Simulation summary

Calculations on 1T-zirconium disulfide in P-3m1, No. 164 with r²SCAN yield a phonon-induced slope of Eg(T) at room temperature without thermal expansion of -0.13 meV/K, a constant-volume zero-point band-gap renormalisation of -120 meV and a phonon-induced band gap shift at room temperature (fixed lattice, including zero-point motion) of -128 meV.
With r²SCAN, we obtain for BaSr2O3 in P-3m1 a phonon-induced slope of Eg(T) at room temperature without thermal expansion of -0.46 meV/K, a constant-volume zero-point band-gap renormalisation of -370 meV and a phonon-induced band gap shift at room temperature (fixed lattice, including zero-point motion) of -427 meV.
With r²SCAN, we obtain for wurtz-stannite Cu2CdSiS4 a temperature coefficient of the band gap at room temperature of -0.37 meV/K, a zero-point renormalization of the band gap of -105 meV, a ΔEg at room temperature relative to the static-lattice gap of -171 meV, a change in band gap from 0 to 300 K of -66 meV and an average electronic dielectric constant of 6.70.
Calculations on the zinc beryllium oxide Zn3BeO4 in Pmn21, No. 31 with r²SCAN yield a temperature coefficient of the band gap at room temperature of -0.42 meV/K, a zero-point renormalization of the band gap of -343 meV, a ΔEg at room temperature relative to the static-lattice gap of -406 meV, a change in band gap from 0 to 300 K of -63 meV and an average electronic dielectric constant of 3.80.